Computed values

compound	space group	system	method	remark	lowest stable charge state [e]
bixbyite In₂O₃	-	(Mg_In + Fᵢ) complex	HSE06	Mg_In–F_i can rearrange into a lower defect; shallow levels aren't counted	-2
zinc-blende GaP	F-43m	S on P's site next to Te on P's site	HSE06	the host may rearrange around S_P–Te_P(0); shallow levels aren't counted	0